WNaRb₂F₆ [Fm3̄m]
functional: r2SCAN+U
site-resolved magnetic moment (W): 1.50 μB
site-resolved magnetic moment (F): 0.04 μB

La2CoAl4Ge2 [I4/mmm]
functional: r²SCAN
site-resolved magnetic moment (La): 0.13 μB
site-resolved magnetic moment (Co): 0.07 μB

PuI3 [Cmcm]
functional: r2SCAN+rVV10
site-resolved magnetic moment (Pu): 4.93 μB

CuPt₂Rh [I4/mmm]
functional: r²SCAN
site-resolved magnetic moment (Rh): 0.25 μB
site-resolved magnetic moment (Pt): 0.08 μB